Calculations on LaNbRu in P4/nmm with DFT (r2SCAN) yield a volume of 23.1 Å³ per atom. Calculations on Cd2Ag3 in Immm (under uniaxial strain of -4.5% in the [001] direction) with PET-OMat-S (machine-learned potential) yield a volume of 18.9 Å³ per atom. With DFT (PBEsol), we obtain for HfZr2PtAuNiAl3 in Imm2 a volume of 17.0 Å³ per atom. Calculations on BiNbSe in C2/m with DFT (r2SCAN) yield a volume of 24.1 Å³ per atom. With r²SCAN+D3(BJ), we obtain for Pt2RhCu3 in P4/mmm a volume of 13.0 Å³ per atom. Calculations on C15H12N6OPbS2 in P-1 with r²SCAN+rVV10 yield a volume of 11.5 Å³ per atom. Calculations on CPb3 in Pmmn with DFT (r2SCAN) yield a volume of 29.0 Å³ per atom. Calculations on Nb2Ta2CN2 in Imm2 with r²SCAN+SOC yield a volume of 12.1 Å³ per atom. Calculations on CsAg2PS4 in I222 with r²SCAN+rVV10 yield a volume of 25.1 Å³ per atom. With DFT (r2SCAN), we obtain for rock salt MgSe in Fm-3m a volume of 20.5 Å³ per atom. Calculations on HgZn3Se2Te2 in R3m with CAM-B3LYP+SOC yield a volume of 27.6 Å³ per atom. Calculations on Ta3Cr5 in P4/mmm with HISS+SOC yield a volume of 13.9 Å³ per atom. With DFT (r2SCAN), we obtain for NaAuC2 in P4/mmm a volume of 18.1 Å³ per atom. With DFT (r2SCAN), we obtain for a random alloy of In0.938Mo0.062N in P63mc a volume of 15.6 Å³ per atom. Calculations on YPtCu in Cmcm with DFT (r2SCAN) yield a volume of 18.6 Å³ per atom. Calculations on Mo4Fe in I4/m with PET-OMat-S (machine-learned potential) yield a volume of 15.0 Å³ per atom.